1. zinc-blende BeTe: r2SCAN+rVV10, from the elastic constants longitudinal sound speed of a polycrystal 4.83 km/s, shear sound speed of a polycrystal 2.91 km/s, Debye temperature from the elastic constants 338 K
2. Na2ZnC2O6 (space group R-3): HSE calculated band gap 5.7 eV
3. CoNdAsO (space group P4/nmm): r²SCAN elastic constant (C11) 213 GPa, elastic constant (C12) 59.2 GPa, elastic constant (C13) 73.0 GPa, elastic constant (C33) 124 GPa, elastic constant (C44) 49.2 GPa, elastic constant (C66) 67.4 GPa
4. SOI2 (space group P21/m), on the lattice of SOBr2: r2SCAN+D3(BJ) lowest optical phonon at the zone centre (negative if imaginary) 29.96 cm⁻¹